Calculated properties

crystal	symmetry	method	wavelength of the dip in reflectivity [nm]	reflectivity at the bottom of the spectral dip [%]
Mn₃V₂Ti	P4/mmm, no. 123	r2SCAN	540	47
Mg₂LaCa	P4/mmm, no. 123	r2SCAN	540	55
VGe2	I4/mmm	r2SCAN	660	50
AgLuCsTe₃	Cmcm, no. 63	r2SCAN+rVV10	660	9
Al₄Pt₄La₃	Immm, no. 71	r2SCAN	480	44
YGa2Al2	I4/mmm	r2SCAN	410	54
TaCu5Zn4	P4/mmm	r2SCAN	460	37
AgCuBaSb₂	P4/nmm, no. 129	r2SCAN+rVV10	670	33
Ag6Au5Zn	C2/m	r2SCAN	420	30
Ho4RhCd	F-43m	r2SCAN	690	49